Calculated properties

| formula | space group | case | method | remark | maximum zone-center phonon frequency (no LO-TO splitting) [1/cm] |
|---|---|---|---|---|---|
| SnPb3SeTe3 | P4/mmm, no. 123 | (001) in-plane biaxial strain of +3%, no out-of-plane cell relaxation | optB88-vdW | without LO-TO splitting | 114 |
| Al5Ge3 | P1 | - | MACE-MPA-0 (machine-learned potential) | without LO-TO splitting | 326 |